{"formula": "Rh2Cu3", "sg": "I4/mmm", "xc": "rev-vdW-DF2+SOC", "remark": "doubtful", "magnetic moment [Bohr magnetons per atom]": 0.2}
{"formula": "Gd₂YPt₂CuIn₃", "sg": "Amm2", "xc": "r2SCAN", "magnetic moment [Bohr magnetons per atom]": 0.0}
{"formula": "B20 manganese monosilicide", "xc": "PBE", "magnetic moment [Bohr magnetons per atom]": 0.5, "experimental value": "saturation moment per atom 0.2 μB (below Curie temperature)"}
{"formula": "Ce₂NiRh₃", "sg": "R3̄m", "xc": "r2SCAN", "magnetic moment [Bohr magnetons per atom]": 0.2}
{"formula": "Ti₂AsTe₂", "sg": "R3̄m", "xc": "r2SCAN+rVV10", "magnetic moment [Bohr magnetons per atom]": 0.0}
{"formula": "Ba3SrNi2", "sg": "C2/m", "xc": "r2SCAN+rVV10", "magnetic moment [Bohr magnetons per atom]": 0.0}
{"formula": "Y₂Ge₃N₄", "sg": "I4̄m2", "xc": "r2SCAN", "magnetic moment [Bohr magnetons per atom]": 0.0}
{"formula": "Co₂Ni₃In", "sg": "R3m", "xc": "r2SCAN", "magnetic moment [Bohr magnetons per atom]": 0.9}